Calculated properties

1. P-43m Cu3VS4(110) on Pnma TcP3(100): r2SCAN+rVV10 shortest film–substrate distance 2.13 Å
2. ordered BeSiAs$_{1.5}$P$_{0.5}$ in C2, monoclinic, interstitial H, in the growth that favours it most: r2SCAN with HSE06 band edges defect formation energy E^f for a mid-gap Fermi level 1.99 eV
3. Sr-Cu-Ga compound Sr$_{4}$Cu$_{3}$Ga in Pmm2, orthorhombic: DFT-r2SCAN rigidity modulus 11.9 GPa, modulus of elasticity in tension 31.4 GPa, lateral contraction ratio ν 0.32, calculated density 4.37 g cm⁻³, bulk modulus B 28.0 GPa, universal anisotropy index A^U 1.5
4. AcFeN2 in P3121: DFT-r2SCAN Néel temperature T$_{N}$ 1530 K, mean-field ordering temperature 2270 K, paramagnetic Curie temperature θ$_{p}$ -2000 K, spin-wave bandwidth 316 meV, maximum spin wave speed c$_{max}$ 110 km s⁻¹
5. Pd-Ag-Zn compound PdAgZn in I4mm, tetragonal: DFT-HSE06 (remark: doubtful: it relaxed to a cell whose proportions differ from the given one's by over 8%) min. optical phonon freq. at Γ (imag. as negative) 114.1 cm-1
6. Ru-Rh-Pt compound Ru$_{2}$Rh$_{3}$Pt$_{2}$ in C2/m, monoclinic: DFT-r2SCAN elastic stiffness constant C$_{46}$ 2.5 GPa
7. Pm$_{2}$Cl$_{3}$ (promethium chloride) in C2/m, monoclinic: DFT-HSE06 (remark: 4f levels left out) calculated smallest direct gap 1.17 eV
8. ε-cobalt metal in P4$_{1}$32, cubic: DFT-r2SCAN elastic stiffness constant C$_{11}$ 286 GPa, elastic stiffness constant C$_{12}$ 186 GPa, elastic stiffness constant C$_{44}$ 96.8 GPa
9. Ta-Pd-Cu compound TaPd$_{2}$Cu$_{2}$ in C2/m, monoclinic: DFT-r2SCAN calculated VBM–CBM gap 0.00 eV
10. antiperovskite Sc$_{3}$AlC: DFT-r2SCAN calculated density 3.16 g cm⁻³, signed distance to the hull of all other phases (positive above) -145 meV atom⁻¹, cohesive energy (E$_{coh}$) 5.35 eV per atom, density of states at the Fermi level 0.09 per eV per atom
11. FeSn (iron monostannide) in Pmma, orthorhombic: DFT-r2SCAN mean Bader charge on iron atoms -0.05 e, mean Bader charge on tin atoms 0.05 e
12. HgGa$_{4}$P$_{4}$S in R3m, rhombohedral: DFT-r2SCAN E$_{form}$ -0.47 eV per atom
13. Zr3Pd4Bi4 in I-42m: DFT-r2SCAN powder SHG coefficient 373 pm/V, largest second-harmonic generation d coefficient for all-parallel polarisations 510 pm/V, nonlinear optical Miller delta δ$_{M}$ 0.049 pm/V
14. Ag2GaAlTe4 in I-4: DFT-r2SCAN net spin moment 0.00 μ_B/atom
15. CaSb$_{2}$ (calcium diantimonide) in P2$_{1}$/m, monoclinic: HISS (remark: doubtful: it relaxed to a cell whose proportions differ from the given one's by over 8%) V/N 29.5 Å3/atom
16. Na$_{3}$Sc$_{3}$VO$_{8}$ (sodium scandium vanadium oxide) in R$\bar{3}$m, rhombohedral: r2SCAN+U valence-band effective DOS at 300 K 1.4e+21 per cm³, VB1–VB2 splitting in the spin channel of the VBM 1.56 eV, absolute energy difference between the majority- and minority-spin VBMs 1.62 eV
17. TlIn$_{5}$S$_{7}$ (thallium indium sulfide) in P2$_{1}$/m, monoclinic, temperature: 900, bands: hse06, doping: 19: Boltzmann transport at a constant relaxation time (r2SCAN's bands fitted to HSE06's, with spin-orbit coupling) CRTA Seebeck coefficient α at n$_{h}$ = 10¹⁹ cm⁻³ and T = 900 K 358 μV/K, hole inertial (conductivity) effective mass at 900 K for p = 10¹⁹ cm⁻³ 0.71 m_e, N$_{v}$*K* for 10¹⁹ holes/cm³ at T = 900 K 0.7, maximum p-type power factor at 900 K (τ = 10 fs) 10.3 μW/(cm K²), peak thermoelectric power factor (PF) for holes along the most favourable axis at 900 K with a constant relaxation time of 10 fs 19.5 μW/(cm K²), best-to-worst-axis S²σ ratio at 900 K, at the hole concentration that maximizes the best-axis S²σ 4.9
18. Sr$_{2}$Ge$_{2}$Se$_{5}$ in P2$_{1}$/c, monoclinic, interstitial H, in the growth that favours it most: r2SCAN+rVV10 with HSE06 band edges (remark: further charges may be stable) defect formation energy ΔH$_{D}$,q (q = +1, E$_{F}$ = E$_{V}$) 0.20 eV, defect formation energy ΔH$_{D}$,q (q = -1, E$_{F}$ = E$_{V}$) 3.39 eV
19. In$_{x}$Al$_{1-x}$Sb (x = 0.75)/InAs$_{1-x}$Sb$_{x}$ (x = 0.625) interface, coherently strained to (001)-oriented In$_{0.75}$Al$_{0.25}$Sb: HSE06 with spin–orbit coupling (remark: a layer has next to no gap) conduction band step from In$_{0.75}$Al$_{0.25}$Sb to InAs$_{0.375}$Sb$_{0.625}$ -0.643 eV, valence band step from InAs$_{0.375}$Sb$_{0.625}$ to In$_{0.75}$Al$_{0.25}$Sb -0.001 eV, calculated bandgap of In$_{0.75}$Al$_{0.25}$Sb 0.529 eV, calculated bandgap of InAs$_{0.375}$Sb$_{0.625}$ -0.116 eV
20. Cs3Ag2PbCl9 in P-3m1: r2SCAN+rVV10 N(E$_{F}$) 0.31 per eV per atom
21. Ni-Pt-Cu compound NiPt$_{8}$Cu$_{2}$ in C2/m, monoclinic: DFT-r2SCAN modulus of the copper nuclear quadrupole coupling e²Qq/h 4.75 MHz, highest NQR transition frequency for Cu 2.65 MHz
22. Mg$_{3}$RhAl$_{3}$Si$_{2}$ (magnesium rhodium aluminum silicide) in P$\bar{6}$2m, hexagonal: rVV10 V/N 17.4 Å3/atom
23. CaMg$_{5}$Se$_{6}$ (calcium magnesium selenide) in C2/m, monoclinic: DFT-r2SCAN calculated smallest direct gap 3.22 eV
24. L12 Pt$_{3}$Ag in Pm$\bar{3}$m, cubic: DFT-r2SCAN EFG V$_{zz}$ (Ag) 0.00 ×10²¹ V/m²
25. (11$\bar{2}$6) BiSiTe$_{3}$ surface in P$\bar{3}$1m, trigonal, outermost layer Te (out of BiSiTe$_{3}$), subsurface Si$_{0.5}$Te$_{1.5}$ (out of BiSiTe$_{3}$), BiSi$_{0.5}$Te$_{1.5}$ (out of BiSiTe$_{3}$), BiSiTe$_{2}$ (out of BiSiTe$_{3}$) and BiSiTe$_{3}$: r2SCAN+rVV10 isotropic surface stress f (tensile positive) 0.1 N/m
26. SrCaF4 in I41/amd: DFT-r2SCAN EFG V$_{zz}$ (Sr) 1.32 ×10²¹ V/m², asymmetry parameter η of the Sr EFG tensor 0.00, modulus of the strontium nuclear quadrupole coupling e²Qq/h 9.76 MHz, highest NQR transition frequency for Sr 1.63 MHz, EFG V$_{zz}$ (Ca) -0.33 ×10²¹ V/m², asymmetry parameter η of the Ca EFG tensor 0.00
27. CaTi$_{4}$S$_{8}$ (calcium titanium sulfide) in C2/m, monoclinic: DFT-r2SCAN elastic stiffness constant C$_{46}$ 1.2 GPa
28. V-Fe-Al compound V$_{4}$Fe$_{5}$Al in P4/mmm, tetragonal: DFT-r2SCAN logarithmic volume derivative of the magnetic moment 3.77, bulk modulus B 109 GPa
29. Rb$_{2}$CePmS$_{4}$ (rubidium cerium promethium sulfide) in P2/m, monoclinic: DFT-HSE06 (remark: 4f levels left out) calculated VBM–CBM gap 2.87 eV
30. Ba$_{3}$YPtRuO$_{9}$ in C2/m, monoclinic, at 600 K: DFT-r2SCAN cutoff frequency for 50% of the phonon heat transport 51 cm-1, cutoff frequency for 90% of the phonon heat transport 231 cm-1
31. Ag2Zn2Ga in P4/mbm: DFT-r2SCAN plasma energy 6.68 eV, rms electron group velocity at E$_{F}$ 10.8 ×10⁵ m/s, product of resistivity and mean free path 12.5 ×10⁻¹⁶ Ω m², smallest principal plasma frequency 6.36 eV, maximum plasma frequency 7.27 eV, ρλ product along the best axis 10.7 ×10⁻¹⁶ Ω m²
32. ZnSnSb2 in I-42d, Al on Sn's site, in the growth that favours it most: r2SCAN+rVV10 with HSE06 band edges defect formation energy ΔH$_{D}$,q (q = 0, E$_{F}$ = E$_{V}$) 0.19 eV, defect formation energy ΔH$_{D}$,q (q = -1, E$_{F}$ = E$_{V}$) 0.20 eV